Calculated properties

Crystal; Symmetry; Theory; Remark; Total magnetic moment [μB per formula unit]
InGaN2; Pmc21; r2SCAN+rVV10; -; 0.00
Cu4MgO3; P-42c; DFT (r2SCAN); -; 0.00
C15 PuNi2; Fd-3m; hybrid DFT (HSE06); "doubtful; other calculations of this phase find no net moment"; 5.02
ScHf3N5; Cmcm; r2SCAN+rVV10; -; 0.00
Zn2Sn2Sb3As; C2; DFT (r2SCAN); -; 0.00
CoNiSb2; P-3m1; r2SCAN+rVV10; -; 0.00
YCo2Zn; R3m; WC; another spin order may be lower; 2.11
KLiBe2As2; P-3m1; r2SCAN+rVV10; -; 0.00